{"compound": "Al2TaNbO8", "space_group": "C2", "method": "MACE-MPA-0 (machine-learned potential)", "remark": "doubtful", "unit cell volume (24 atoms) [Å³]": 240.6}
{"compound": "MgLaYAl", "space_group": "No. 216", "method": "GGA-PBEsol", "unit cell volume [Å³]": 416.0, "number of atoms in the cell": 16}
{"compound": "BaSr2Ca4", "space_group": "P3m1", "method": "GGA-PBEsol", "unit cell volume (7 atoms) [Å³]": 321.0}
{"compound": "Ca3MgCu3", "space_group": "No. 63", "method": "r²SCAN", "unit cell volume [Å³]": 648.5, "number of formula units Z": 4, "volume per atom [Å³]": 23.16}
{"compound": "Ti10Ta5C12", "space_group": "No. 157", "method": "r²SCAN", "unit cell volume (Z = 1) [Å³]": 306.2}
{"compound": "LaZr3N4", "space_group": "Cmmm", "method": "GGA-PBEsol", "unit cell volume [Å³]": 209.1, "number of formula units Z": 2}
{"compound": "KFe2Se2", "space_group": "No. 139", "method": "GGA-PBEsol", "unit cell volume (Z = 2) [Å³]": 187.8}
{"compound": "Rb2KYF6", "space_group": "No. 148", "method": "r²SCAN", "unit cell volume (hexagonal axes, Z = 3) [Å³]": 595.2}
{"compound": "PdCrO2", "space_group": "No. 166", "method": "r²SCAN", "unit cell volume (hexagonal axes, Z = 3) [Å³]": 133.9}
{"compound": "MgFeGa", "space_group": "No. 107", "method": "DFT-LDA", "remark": "not the ground state", "unit cell volume (6 atoms) [Å³]": 83.00, "volume per atom [Å³]": 13.83}
{"compound": "ScSn3Ge4", "space_group": "No. 221", "method": "MACE-MPA-0 (machine-learned potential)", "unit cell volume [Å³]": 189.4, "number of atoms in the cell": 8}
{"compound": "Zr3NbAl2C2", "space_group": "No. 164", "method": "GGA-PBEsol", "unit cell volume [Å³]": 261.0, "number of formula units Z": 2}
{"compound": "Pb4C3Ge", "space_group": "No. 121", "method": "r²SCAN", "unit cell volume (Z = 2) [Å³]": 345.6}
{"compound": "Na2AlRhO4", "space_group": "No. 12", "method": "r²SCAN", "unit cell volume [Å³]": 160.6, "number of atoms in the cell": 16, "volume per atom [Å³]": 10.04}
{"compound": "CaTh2CuAs3Te", "space_group": "C2", "method": "r²SCAN", "unit cell volume (32 atoms) [Å³]": 795.8}
{"compound": "InGa3S6", "space_group": "No. 7", "method": "r²SCAN+rVV10", "unit cell volume [Å³]": 1787, "number of formula units Z": 8}
{"compound": "TiTa3CN3", "space_group": "No. 156", "method": "MACE-MPA-0 (machine-learned potential)", "unit cell volume (8 atoms) [Å³]": 84.98}
{"compound": "K3Na(SeS)(CO3)", "space_group": "P3", "method": "HSEsol", "unit cell volume (Z = 1) [Å³]": 219.1}
{"compound": "Al3B3Sb4As2", "space_group": "P3m1", "method": "GGA-PBEsol", "unit cell volume [Å³]": 257.5, "number of formula units Z": 1}
{"compound": "MgAl4", "space_group": "No. 2", "method": "PET-OMAD-S (machine-learned potential)", "remark": "doubtful", "unit cell volume [Å³]": 86.29, "number of atoms in the cell": 5}
{"compound": "Sr3ZnPtO6", "space_group": "No. 167", "method": "r²SCAN", "unit cell volume (hexagonal axes, Z = 6) [Å³]": 897.6}
{"compound": "Ni3SiO5", "space_group": "No. 11", "method": "r²SCAN+U", "unit cell volume (18 atoms) [Å³]": 198.5, "volume per atom [Å³]": 11.03}
{"compound": "Cu2HgSe2", "space_group": "No. 115", "method": "r²SCAN+rVV10", "unit cell volume (5 atoms) [Å³]": 105.9}
{"compound": "AuCu4", "space_group": "R-3m", "method": "PET-OMAD-S (machine-learned potential)", "unit cell volume (hexagonal axes, 15 atoms) [Å³]": 192.3}